{"formula": "Na5Co2S4Br", "sg": "I4mm", "xc": "GGA-PBEsol", "unit cell volume [Å³]": 490.5, "number of formula units Z": 2}
{"formula": "NaCaPO4", "sg": "Pnma, orthorhombic", "xc": "r²SCAN", "unit cell volume [Å³]": 352.2, "number of formula units Z": 4}
{"formula": "La2NiRu", "sg": "Pm-3m, cubic", "xc": "r²SCAN", "unit cell volume [Å³]": 355.2, "number of formula units Z": 4}
{"formula": "HgZn4S5", "sg": "I-4m2, tetragonal", "xc": "r²SCAN+D4", "unit cell volume [Å³]": 409.9, "number of formula units Z": 2}
{"formula": "LaZn5Ga7", "sg": "Imm2, orthorhombic", "xc": "r²SCAN", "unit cell volume [Å³]": 452.9, "number of atoms in the cell": 26}
{"formula": "In2GaAlSb4", "sg": "Pm, monoclinic", "xc": "r²SCAN", "unit cell volume [Å³]": 256.9, "number of atoms in the cell": 8, "volume per atom [Å³]": 32.12}
{"formula": "Ta2V3N5", "sg": "P-6m2", "xc": "SevenNet-l3i5 (machine-learned potential)", "unit cell volume [Å³]": 98.23, "number of atoms in the cell": 10}
{"formula": "BaCaP4O12", "sg": "P21/c, monoclinic", "xc": "r²SCAN+rVV10", "unit cell volume [Å³]": 997.2, "number of formula units Z": 4}
{"formula": "Sr2MgNSb", "sg": "P4/mmm, tetragonal", "xc": "N12", "unit cell volume (5 atoms) [Å³]": 117.1}
{"formula": "ordered Hf0.5Zr0.5Zn", "sg": "P4/mmm, tetragonal", "xc": "GGA-PBEsol", "unit cell volume [Å³]": 70.24, "number of atoms in the cell": 4}
{"formula": "CuPt-ordered Ga2AsSb", "sg": "R3m", "xc": "GGA-PBEsol", "unit cell volume (hexagonal axes) [Å³]": 307.1, "number of formula units Z": 3}
{"formula": "ZnI2", "sg": "Ibam", "xc": "HSE06+D3", "unit cell volume (Z = 4) [Å³]": 429.7}
{"formula": "C8H24In2N2", "sg": "P21/c", "xc": "vdW-DF3-opt1", "unit cell volume (Z = 2) [Å³]": 663.8}
{"formula": "Ga4AlN2AsP2", "sg": "Pm", "xc": "r²SCAN", "unit cell volume [Å³]": 339.8, "number of atoms in the cell": 20}
{"formula": "Cs2GeH6", "sg": "Fm-3m", "xc": "DFT-LDA", "unit cell volume (36 atoms) [Å³]": 561.4}
{"formula": "AuIn2SbTe2", "sg": "I-4m2, tetragonal", "xc": "GGA-PBEsol", "unit cell volume [Å³]": 400.1, "number of atoms in the cell": 12}